Simulation summary

Formula, Symmetry, Case, Functional, Remark, Result
Y4Co3Zn, Pmm2, -, PBEsol+DMFT, -, Sommerfeld constant 38.336 mJ/(mol K²)
iridium silicide (Ir3Si), I4/mcm, -, r2SCAN, -, constant-pressure heat capacity at 300 K 95.2 J/(mol K); gravimetric heat capacity (T = 300 K) 0.157 J/(g K); electronic heat capacity 1.6 J/(mol K)
ScMg2Au2, Pmmn, -, r2SCAN, -, distance to the convex hull 84 meV per atom; cohesive energy per atom 3.44 eV atom⁻¹; N(EF) 0.76 per eV per atom; γ_band 8.90 mJ/(mol K²); ρ_calc 7.77 g/cm^3; DFT+SOC formation energy -0.612 eV atom⁻¹
B20 ruthenium monosilicide (RuSi), -, -, "r²SCAN, harmonic, at constant volume", -, "Cv (r2SCAN, harmonic, T = 298 K) 42.8 J/(mol K)"
palladium gallium telluride (Pd8Ga2Te), Immm, -, r2SCAN, -, distance to the convex hull 50 meV per atom; cohesive energy per atom 4.12 eV atom⁻¹; N(EF) 0.37 per eV per atom; γ_band 9.7 mJ/(mol K²); ρ_calc 10.73 g/cm^3; DFT+SOC formation energy -0.407 eV atom⁻¹
hafnium molybdenum nitride (Hf4MoN3), P63/mmc, -, PBEsol+DMFT, -, Sommerfeld constant 16.896 mJ/(mol K²)
Y2Mo2O7, Fd-3m, +1.6% uniaxial strain along [001], PBEsol+DMFT, -, Sommerfeld constant 130.7 mJ/(mol K²)
CaNi3ZnAl intermetallic, P2/m, -, PBEsol+DMFT, -, Sommerfeld constant 9.234 mJ/(mol K²)
Sr2Au5Zn5, Pmmm, -, r2SCAN, -, distance to the convex hull 39 meV per atom; cohesive energy per atom 2.82 eV atom⁻¹; N(EF) 0.35 per eV per atom; γ_band 9.8 mJ/(mol K²); ρ_calc 10.43 g/cm^3; DFT+SOC formation energy -0.492 eV atom⁻¹
amorphous As28Ge21Te29Se22, -, -, r²SCAN+rVV10, a learned potential made the glass, vibrational entropy S_vib at 300 K 5.11 k_B per atom; ZPVE 24.9 meV per atom
rubidium plutonium fluoride (Rb5Pu2F12), C2/m, -, r²SCAN+U, -, distance to the convex hull 28 meV per atom; N(EF) 0.50 per eV per atom; γ_band 22.4 mJ/(mol K²); ρ_calc 5.03 g/cm^3; density of states at the Fermi energy including spin-orbit interaction 0.55 per eV per atom
Hf2ZrNiPd3As4, Pm, -, r2SCAN, -, distance to the convex hull 18 meV per atom; cohesive energy per atom 5.11 eV atom⁻¹; N(EF) 0.09 per eV per atom; γ_band 2.3 mJ/(mol K²); ρ_calc 9.67 g/cm^3; DFT+SOC formation energy -0.848 eV atom⁻¹